InPd<sub>2</sub>Te [Fm-3m] by r²SCAN+rVV10 -> total magnetic moment 0.00 μB/formula unit
SnCo<sub>5</sub>Sr<sub>12</sub>Si<sub>12</sub>O<sub>42</sub> [P1] by r²SCAN+U (remark: the magnetic order is undecided) -> total magnetic moment 3.00 μB/formula unit
HfBaAs<sub>2</sub> [P6<sub>3</sub>/mmc] by r²SCAN+rVV10 -> net moment 0.00 μB/formula unit
V<sub>7</sub>Ti<sub>5</sub>Ge<sub>8</sub>C<sub>8</sub> [P-3m1] by r2SCAN -> total spin moment 0.00 μB/formula unit
NiSc<sub>2</sub>As [Pmmn] by r2SCAN -> total spin moment 0.00 μB/formula unit
MnAs<sub>4</sub>O<sub>7</sub> [P1] by r²SCAN+U -> net magnetic moment 0.00 μB/formula unit
SnNiZr<sub>10</sub>As<sub>4</sub> [I422] by PBE -> total magnetic moment per formula unit 0.00 μB
CuLa [Pnma] by r2SCAN -> magnetic moment 0.00 μB per formula unit
Ni4ScSb3O12 [P1] by r²SCAN+U+rVV10 -> magnetic moment 0.00 μB per formula unit
Li<sub>6</sub>WN<sub>4</sub> (lithium nitridotungstate) [P4<sub>2</sub>/nmc] by HSE06+D3 -> total spin moment per formula unit 0.00 μB
CoFeB<sub>2</sub> [Pmn2<sub>1</sub>] by PBEsol -> total magnetic moment per formula unit 1.04 μB
Al<sub>8</sub>Re<sub>3</sub>Sc [P6/mmm] by r2SCAN -> total spin moment 0.00 μB/formula unit
Sc<sub>11</sub>Ge<sub>10</sub> [I4/mmm] by r²SCAN+rVV10 -> total magnetic moment 0.00 μB per formula unit
Ti2Cd [I4/mmm] by PBE -> magnetic moment 0.00 μB/formula unit
SrSn3Sb4 [Pm-3m] by PBE -> net moment per formula unit 0.00 μB
ZnTlCl<sub>4</sub> [P-3] by rev-vdW-DF2 -> total spin moment 0.00 μB/formula unit